{"compound": "Pd2Au2Sn", "space_group": "I4/mmm, No. 139", "method": "PBEsol+DMFT", "electronic heat capacity coefficient γ [mJ/(mol K²)]": 4.135}
{"compound": "YMgPd4Ga2", "space_group": "R-3m", "method": "r²SCAN", "energy above hull [meV/atom]": 59, "cohesive energy [eV/atom]": 4.25, "states at Fermi level [per eV per atom]": 0.38, "unenhanced Sommerfeld coefficient [mJ/(mol K²)]": 7.12, "density [g/cm³]": 8.43}
{"compound": "Ti4As5", "space_group": "I4/m", "method": "PBEsol+DMFT", "electronic heat capacity coefficient γ [mJ/(mol K²)]": 9.594}
{"compound": "Y2Mg3Rh2", "space_group": "C2/m, No. 12", "method": "r²SCAN", "energy above hull [meV/atom]": 52, "cohesive energy [eV/atom]": 3.98, "states at Fermi level [per eV per atom]": 0.54, "unenhanced Sommerfeld coefficient [mJ/(mol K²)]": 8.89, "density [g/cm³]": 5.06}